Formula; Symmetry; Case; Method; Result
Sr2Rh5B4; Fmmm; (010) surface, ending in half a plane of Sr2Rh over 2 B; r²SCAN; "outer atoms move out from slab middle (Sr) -0.16 Å; outer atoms move out from slab middle (Rh) -0.19 Å"
Ti2WGa2; P4/mbm; -; r²SCAN; "mean Bader basin volume (Ti) 10.5 Å³; mean Bader basin volume (W) 22.0 Å³; mean Bader basin volume (Ga) 17.4 Å³"
GaInCu; F-43m, #216; -; r²SCAN; states at the Fermi level 0.31 per eV per atom
MgSrNa; P3m1, #156; -; r²SCAN, at 300 K with vibrations; volume at 300 K with vibrations by r2SCAN 37.42 Å³ per atom
CuInGa5; P4/mmm; -; r²SCAN; "colour CIELAB (L*) 95; colour CIELAB (a*) -1; colour CIELAB (b*) 0.00; colour CIELAB (C*) 1"
RhGaF6; R-3, #148; (10-11)-oriented surface, terminated by half a plane of Ga over F, from the bulk band edges; HSE06; surface electron affinity 4.28 eV
CrCm6Ge2S14; P1, #1; -; r²SCAN; largest spin moment within a sphere 6.71 μB
cubic Sc2O3; Ia-3; interstitial Al, in the growth that favours it most; r²SCAN with HSE06 band edges; "formation energy with Fermi level at valence band top (charge +3) -8.17 eV; formation energy with Fermi level at valence band top (charge 0) 5.22 eV; formation energy with Fermi level at valence band top (charge -1) 10.29 eV"